Q: What does r²SCAN give for the (100) surface of Y2WO6 [P2/c] (ending in half a plane of YO2 over O, from the bulk band edges)?
A: The surface electron affinity is 3.15 eV.

Task: estimate the r²SCAN result for the (001) surface of KBH4 [P42/nmc] (ending in 2 H over KB, from the bulk band edges).
Answer: surface electron affinity 0.47 eV

Task: estimate the HSE06 result for the (111) surface of TiWO4 [Cmmm] (ending in 2 O over TiW, from the bulk band edges).
Answer: surface electron affinity 4.34 eV

Task: estimate the HSE06 result for the (3 1 0) face of monoclinic Sr2Cu(AsO4)2 [C2/m] (outermost layer 3 O, subsurface O, from the bulk band edges).
Answer: surface electron affinity 3.94 eV

Task: estimate the HSE06 result for the (1 0 1) face of monoclinic ZnMo2O7 [P2_1] (outermost layer O, subsurface O and Mo, from the bulk band edges).
Answer: surface electron affinity 5.06 eV

Q: What does r²SCAN+rVV10 give for the (0001) face of rhombohedral MnP2S6 [R3] (outermost layer 3 S, subsurface P, from the bulk band edges)?
A: The surface electron affinity is 5.62 eV.

Q: What does HSE06 give for the (1 0 -1) face of HP2-SiS2 (outermost layer Si, subsurface 4 S, from the bulk band edges)?
A: The surface electron affinity is 3.81 eV.

Task: estimate the PBEsol result for the (1 1 0) face of cubic Ca2NH [Fd-3m] (d_slab = 8.8 Å).
Answer: surface electron affinity 1.40 eV

Q: What does HSE06 give for the (1 0 1) face of β-K2SO4-type Ba2SiO4 (outermost layer 2 O, subsurface Ba, from the bulk band edges)?
A: The surface electron affinity is -0.58 eV.

Q: What does HSE06 give for the (11-1) surface of Sr3Ta2O8 [C2/c] (ending in Sr (out of SrO) over O (out of SrO) and O, from the bulk band edges)?
A: The surface electron affinity is 0.12 eV.

Task: estimate the HSE06 result for the (1 0 -1) face of monoclinic double perovskite Sr2ScNbO6 (outermost layer O, subsurface O and O, from the bulk band edges).
Answer: surface electron affinity 2.61 eV

Task: estimate the HISS result for an ultrathin sheet of monoclinic Bi5SbSe2Te7 [Cm] (1L).
Answer: surface electron affinity 4.44 eV

Q: What does r²SCAN give for the (2 2 -1) face of monoclinic KYW2O8 (outermost layer O, subsurface KWO, from the bulk band edges)?
A: The surface electron affinity is 3.08 eV.

Task: estimate the r²SCAN result for the (010) surface of orthorhombic Y2Mo3O12 [Pbcn] (ending in 2 O over 2 O, Mo and 2 Mo, from the bulk band edges).
Answer: surface electron affinity 5.35 eV

Q: What does HSE06 give for the (1 0 0) face of orthorhombic ZnGeN2 [Pna2_1] (outermost layer ZnGeN2, subsurface ZnGeN2, from the bulk band edges)?
A: The surface electron affinity is 3.38 eV.

Q: What does HSE06 give for the (111) surface of Ti(AsO4)F [C2/c] (ending in O over F and AsO, from the bulk band edges)?
A: The surface electron affinity is 6.13 eV.

Task: estimate the r²SCAN+U result for the (311) surface of spinel CdFe2O4 [Fd-3m] (ending in half a plane of O over O, from the bulk band edges).
Answer: surface electron affinity 3.46 eV

Task: estimate the HSE06 result for the (1 0 1) face of tetragonal LaMnSbO [P4/nmm] (outermost layer La, subsurface MnO, from the bulk band edges).
Answer: surface electron affinity 1.94 eV

Task: estimate the r²SCAN result for the (0 1 0) face of monoclinic MgCrO4 [C2/m] (outermost layer 2 O (out of 6 O), subsurface Mg, Cr, 4 O (out of 6 O) and Mg2Cr2O4, from the bulk band edges).
Answer: surface electron affinity 4.83 eV

Task: estimate the HSE06 result for the (111) surface of PbGe(PO4)2 [C2/c] (ending in 2 O over Pb, from the bulk band edges).
Answer: surface electron affinity 3.05 eV

Task: estimate the r²SCAN+rVV10 result for the (1 0 1) face of tetragonal ordered In0.75Ga0.25Sb [I-42m] (outermost layer In, subsurface Sb, from the bulk band edges).
Answer: surface electron affinity 4.52 eV

Task: estimate the PBEsol result for a thin film exposing the (110) face of LiCaCoH6 (~9 Å thick, outermost H replaced by F).
Answer: electron affinity 3.46 eV

Q: What does r²SCAN give for the (0 1 0) face of orthorhombic LaTaO4 [Cmc2_1] (outermost layer O, subsurface La, from the bulk band edges)?
A: The surface electron affinity is 2.57 eV.

Task: estimate the HSE06 result for the (11-20) face of hexagonal BaO [P6_3/mmc] (outermost layer BaO, subsurface BaO, from the bulk band edges).
Answer: surface electron affinity -0.08 eV
In the lab, BaO (Fm-3m) shows a surface electron affinity of 1 eV.